{"compound": "B2 Ca1 Ni2", "space_group": "C2/c", "method": "DFT (r2SCAN)", "absorption cross section per unit volume of a small sphere in water from 400 to 700 nm [μm²/μm³]": 20, "absorption cross section per unit volume of a small sphere in water from 700 to 1350 nm [μm²/μm³]": 6.0}
{"compound": "Al1 Ni6 V1", "space_group": "P4/mmm", "method": "DFT (r2SCAN)", "absorption cross section per unit volume of a small sphere in water from 400 to 700 nm [μm²/μm³]": 10, "absorption cross section per unit volume of a small sphere in water from 700 to 1350 nm [μm²/μm³]": 2.1}
{"compound": "In7 Pd4 Y3", "space_group": "C2/m", "method": "DFT (r2SCAN)", "absorption cross section per unit volume of a small sphere in water from 400 to 700 nm [μm²/μm³]": 22, "absorption cross section per unit volume of a small sphere in water from 700 to 1350 nm [μm²/μm³]": 4.3}
{"compound": "Ge1 Pd6 Sb1", "space_group": "P4/mmm", "method": "DFT (r2SCAN)", "absorption cross section per unit volume of a small sphere in water from 400 to 700 nm [μm²/μm³]": 12, "absorption cross section per unit volume of a small sphere in water from 700 to 1350 nm [μm²/μm³]": 2.6}
{"compound": "Au1 Ni1 Sn1", "space_group": "F-43m", "method": "DFT (r2SCAN)", "absorption cross section per unit volume of a small sphere in water from 400 to 700 nm [μm²/μm³]": 18, "absorption cross section per unit volume of a small sphere in water from 700 to 1350 nm [μm²/μm³]": 4.9}
{"compound": "Ca2In6Sn", "space_group": "P-3m1", "method": "DFT (r2SCAN)", "absorption cross section per unit volume of a small sphere in water from 400 to 700 nm [μm²/μm³]": 12, "absorption cross section per unit volume of a small sphere in water from 700 to 1350 nm [μm²/μm³]": 2.9}
{"compound": "La1 Mg8 Sb6", "space_group": "R-3", "method": "r2SCAN+rVV10", "absorption cross section per unit volume of a small sphere in water from 400 to 700 nm [μm²/μm³]": 4.6, "absorption cross section per unit volume of a small sphere in water from 700 to 1350 nm [μm²/μm³]": 3.1}
{"compound": "Au1 Pd1 Pt1 Zn3 Zr3", "space_group": "P-6", "method": "DFT (r2SCAN)", "absorption cross section per unit volume of a small sphere in water from 400 to 700 nm [μm²/μm³]": 15, "absorption cross section per unit volume of a small sphere in water from 700 to 1350 nm [μm²/μm³]": 4.7}
{"compound": "Al6 Ca1 Pt1", "space_group": "P4/mmm", "method": "DFT (r2SCAN)", "absorption cross section per unit volume of a small sphere in water from 400 to 700 nm [μm²/μm³]": 13, "absorption cross section per unit volume of a small sphere in water from 700 to 1350 nm [μm²/μm³]": 6.7}
{"compound": "Rh3 Te2", "space_group": "P21/m", "method": "DFT (r2SCAN)", "absorption cross section per unit volume of a small sphere in water from 400 to 700 nm [μm²/μm³]": 17, "absorption cross section per unit volume of a small sphere in water from 700 to 1350 nm [μm²/μm³]": 3.9}
{"compound": "Ir1 Nb2 S6", "space_group": "C2/m", "method": "r2SCAN+rVV10", "absorption cross section per unit volume of a small sphere in water from 400 to 700 nm [μm²/μm³]": 7.1, "absorption cross section per unit volume of a small sphere in water from 700 to 1350 nm [μm²/μm³]": 3.5}
{"compound": "La2Pd7Al12", "space_group": "P-6", "method": "DFT (r2SCAN)", "absorption cross section per unit volume of a small sphere in water from 400 to 700 nm [μm²/μm³]": 15, "absorption cross section per unit volume of a small sphere in water from 700 to 1350 nm [μm²/μm³]": 5.3}
{"compound": "Co1 Ir2 Zn1", "space_group": "R3m", "method": "DFT (r2SCAN)", "absorption cross section per unit volume of a small sphere in water from 400 to 700 nm [μm²/μm³]": 12, "absorption cross section per unit volume of a small sphere in water from 700 to 1350 nm [μm²/μm³]": 3.6}
{"compound": "As1 C1 Hf2", "space_group": "R3m", "method": "DFT (r2SCAN)", "absorption cross section per unit volume of a small sphere in water from 400 to 700 nm [μm²/μm³]": 9.1, "absorption cross section per unit volume of a small sphere in water from 700 to 1350 nm [μm²/μm³]": 8.5}
{"compound": "Fe2Zn3", "space_group": "I4/mmm", "method": "DFT (r2SCAN)", "absorption cross section per unit volume of a small sphere in water from 400 to 700 nm [μm²/μm³]": 18, "absorption cross section per unit volume of a small sphere in water from 700 to 1350 nm [μm²/μm³]": 5.0}
{"compound": "Rh1 Sb1 Sc1", "space_group": "F-43m", "method": "DFT (r2SCAN)", "absorption cross section per unit volume of a small sphere in water from 400 to 700 nm [μm²/μm³]": 7.3, "absorption cross section per unit volume of a small sphere in water from 700 to 1350 nm [μm²/μm³]": 14}
{"compound": "Al1 Pd1 Pt1 Zr1", "space_group": "F-43m", "method": "DFT (r2SCAN)", "absorption cross section per unit volume of a small sphere in water from 400 to 700 nm [μm²/μm³]": 18, "absorption cross section per unit volume of a small sphere in water from 700 to 1350 nm [μm²/μm³]": 8.1}
{"compound": "Ca4 Mg1 Sr3", "space_group": "P4/mmm", "method": "DFT (r2SCAN)", "absorption cross section per unit volume of a small sphere in water from 400 to 700 nm [μm²/μm³]": 74, "absorption cross section per unit volume of a small sphere in water from 700 to 1350 nm [μm²/μm³]": 6.4}
{"compound": "Cr1 Ni1 P1", "space_group": "P-62m", "method": "DFT (r2SCAN)", "absorption cross section per unit volume of a small sphere in water from 400 to 700 nm [μm²/μm³]": 14, "absorption cross section per unit volume of a small sphere in water from 700 to 1350 nm [μm²/μm³]": 4.6}
{"compound": "Ga2 In5 Zr4", "space_group": "P2/m", "method": "DFT (r2SCAN)", "absorption cross section per unit volume of a small sphere in water from 400 to 700 nm [μm²/μm³]": 11, "absorption cross section per unit volume of a small sphere in water from 700 to 1350 nm [μm²/μm³]": 3.9}
{"compound": "Al2 Ir2 Sc1", "space_group": "P4/mbm", "method": "DFT (r2SCAN)", "absorption cross section per unit volume of a small sphere in water from 400 to 700 nm [μm²/μm³]": 18, "absorption cross section per unit volume of a small sphere in water from 700 to 1350 nm [μm²/μm³]": 6.2}
{"compound": "Ge2 N1 Y4", "space_group": "I4/mmm", "method": "DFT (r2SCAN)", "absorption cross section per unit volume of a small sphere in water from 400 to 700 nm [μm²/μm³]": 16, "absorption cross section per unit volume of a small sphere in water from 700 to 1350 nm [μm²/μm³]": 7.6}
{"compound": "Ni1 Pt1 Zn1 Zr1", "space_group": "F-43m", "method": "DFT (r2SCAN)", "absorption cross section per unit volume of a small sphere in water from 400 to 700 nm [μm²/μm³]": 16, "absorption cross section per unit volume of a small sphere in water from 700 to 1350 nm [μm²/μm³]": 7.8}
{"compound": "Ga2 Ir3 La3", "space_group": "Cmcm", "method": "DFT (r2SCAN)", "absorption cross section per unit volume of a small sphere in water from 400 to 700 nm [μm²/μm³]": 14, "absorption cross section per unit volume of a small sphere in water from 700 to 1350 nm [μm²/μm³]": 5.5}
{"compound": "YNiRhGa2", "space_group": "I-4m2", "method": "DFT (r2SCAN)", "absorption cross section per unit volume of a small sphere in water from 400 to 700 nm [μm²/μm³]": 24, "absorption cross section per unit volume of a small sphere in water from 700 to 1350 nm [μm²/μm³]": 5.5}
{"compound": "Ag1 Bi2 Sr2", "space_group": "C2/m", "method": "r2SCAN+rVV10", "absorption cross section per unit volume of a small sphere in water from 400 to 700 nm [μm²/μm³]": 16, "absorption cross section per unit volume of a small sphere in water from 700 to 1350 nm [μm²/μm³]": 5.0}
{"compound": "La2Ru12P7", "space_group": "P-6", "method": "DFT (r2SCAN)", "absorption cross section per unit volume of a small sphere in water from 400 to 700 nm [μm²/μm³]": 11, "absorption cross section per unit volume of a small sphere in water from 700 to 1350 nm [μm²/μm³]": 3.8}
{"compound": "Ba1 Cu1 Mg4", "space_group": "Pmma", "method": "DFT (r2SCAN)", "absorption cross section per unit volume of a small sphere in water from 400 to 700 nm [μm²/μm³]": 19, "absorption cross section per unit volume of a small sphere in water from 700 to 1350 nm [μm²/μm³]": 4.6}
{"compound": "Ag1 Ca4 Pd3", "space_group": "Pmm2", "method": "DFT (r2SCAN)", "absorption cross section per unit volume of a small sphere in water from 400 to 700 nm [μm²/μm³]": 31, "absorption cross section per unit volume of a small sphere in water from 700 to 1350 nm [μm²/μm³]": 5.9}
{"compound": "Ag1 Al4 Cu8", "space_group": "Pmm2", "method": "DFT (r2SCAN)", "absorption cross section per unit volume of a small sphere in water from 400 to 700 nm [μm²/μm³]": 15, "absorption cross section per unit volume of a small sphere in water from 700 to 1350 nm [μm²/μm³]": 3.6}
{"compound": "Ga1 Ir1 Pd1 Sc1", "space_group": "I-4m2", "method": "DFT (r2SCAN)", "absorption cross section per unit volume of a small sphere in water from 400 to 700 nm [μm²/μm³]": 17, "absorption cross section per unit volume of a small sphere in water from 700 to 1350 nm [μm²/μm³]": 4.2}
{"compound": "Hf1 Pt5 Sb1", "space_group": "P4/mmm", "method": "DFT (r2SCAN)", "absorption cross section per unit volume of a small sphere in water from 400 to 700 nm [μm²/μm³]": 8.5, "absorption cross section per unit volume of a small sphere in water from 700 to 1350 nm [μm²/μm³]": 4.2}